DFT results

| crystal | space group | method | result |
|---|---|---|---|
| ordered Cd0.25Zn0.75O | No. 166 | SevenNet-l3i5 (machine-learned potential) | cell volume (hexagonal axes, 24 atoms) 264.1 Å³ |
| coesite (SiO2) | C2/c | r²SCAN | conventional cell volume 549.9 Å³; number of atoms in the cell 48 |